First-principles data

Q: What does r²SCAN give for In2SnS [I-42d]?
A: The highest Γ-point phonon frequency of the simulation cell is 224.1 1/cm.